With DFT-LDA, we obtain for pyrite-type OsS2 [Pa-3] a unit cell volume (Z = 4) of 173.2 Å³.
Calculations on Fe<sub>3</sub>CoPtNi<sub>7</sub> [Pmmm] with SevenNet-0 (machine-learned potential) yield a unit cell volume of 137.1 Å³ and a number of formula units Z of 1.
Calculations on ZrTa<sub>5</sub>Mo<sub>6</sub> [Immm] with PET-OMat-S (machine-learned potential) yield a unit cell volume of 410.4 Å³ and a number of atoms in the cell of 24.
With SevenNet-l3i5 (machine-learned potential), we obtain for Ga2Al4As5P [P3m1] a unit cell volume (12 atoms) of 276.9 Å³.